Calculated properties

InTeCl (Pnnm) by optB86b-vdW -> magnetic moment 0.00 μB per formula unit
FeRuAg2O8 (I-4) by DFT (r2SCAN) (remark: another spin order may be lower) -> magnetic moment 1.78 μB per formula unit
NiCo₂ (Pnma) by DFT (r2SCAN) -> magnetic moment 4.3 μB per formula unit
YPtSb (F-43m) by r2SCAN+rVV10 -> magnetic moment 0.00 μB per formula unit
Cu₃As₂ (C2/m) by r2SCAN+rVV10 -> magnetic moment 0.00 μB per formula unit
RbGa(HPO3)2 (P-3m1) by DFT (r2SCAN) -> magnetic moment 0.00 μB per formula unit
GaPt₂Fe₃ (Cmmm) by r2SCAN+rVV10 -> magnetic moment 9.31 μB per formula unit
Li2IrCl6 (R-3) by hybrid DFT (HSE06) -> magnetic moment 1.00 μB per formula unit
RbCs₂H₃ (P-3m1) by DFT (r2SCAN) -> magnetic moment 0.00 μB per formula unit
MoFr₂OI₅ (I4mm) by HISS (remark: not the ground state) -> magnetic moment 1.00 μB per formula unit
AcOBr (P4/nmm) by r2SCAN+rVV10 -> magnetic moment 0.00 μB per formula unit
CrClBr₂ (C2/m) by r2SCAN+rVV10 -> magnetic moment 3.0 μB per formula unit